Calculated properties

rock salt rubidium iodide in Fm-3m; r²SCAN+rVV10; specific heat c_v at 298 K 0.233 kJ/(kg K)
BaSb₂Te₄ in Cmcm; r²SCAN+rVV10; V_zz(Ba) 6.47 ×10²¹ V/m²; Ba quadrupolar asymmetry parameter η_Q 0.03; unsigned quadrupole coupling constant (QCC) of Ba 36.9 MHz; highest Ba NQR frequency 18.5 MHz; V_zz(Sb) -5.49 ×10²¹ V/m²; Sb quadrupolar asymmetry parameter η_Q 0.20